- antiperovskite Mn3HgN: DFT (r2SCAN) volume of the conventional unit cell 68.95 Å³, number of atoms in the cell 5, volume per atom 13.79 Å³
- titanium niobium carbide (Ti5NbC5) (C2/m): DFT (r2SCAN) volume of the conventional unit cell 247.9 Å³, number of atoms in the cell 22
- intermetallic NiCu7 (Fm-3m): DFT (r2SCAN) unit cell volume 361.9 Å³, number of formula units Z 4
- Al2AsSb (Pmn2_1): PET-MAD-S 1.6 (machine-learned potential) volume of the conventional unit cell 208.5 Å³, number of atoms in the cell 8, volume per atom 26.07 Å³
- Al2PN (P4/mmm): AM05 unit cell volume 49.54 Å³, number of atoms in the cell 4
- barium iridium rhodium oxide (BaIrRhO6) (P312): hybrid DFT (HSE06) unit-cell volume (Z = 1) 133.2 Å³, volume per atom 14.80 Å³
- gadolinium silver silicide (Gd2AgSi3) (Imm2): r2SCAN+rVV10 cell volume (Z = 2) 240.5 Å³, volume per atom 20.04 Å³
- terbium palladium germanide (TbPd2Ge2) (I4/mmm): PET-OMat-S (machine-learned potential) cell volume V 186.2 Å³, number of formula units Z 2
- GaGeBr3 (R3c): vdW-DF-cx volume of the conventional unit cell (hexagonal axes) 930.3 Å³, number of atoms in the cell 30, volume per atom 31.01 Å³
- intermetallic Mg5Au6Ga (Immm): DFT (r2SCAN) cell volume (Z = 2) 415.9 Å³
- cesium copper aluminum bromide (Cs2CuAlBr6) (Fm-3m): PBE+D4+U unit cell volume 1169 Å³, number of formula units Z 4
- ScPSe3 (P2_1/m): PET-OMAD-S+D3(BJ) (machine-learned potential) volume of the unit cell (Z = 2) 207.9 Å³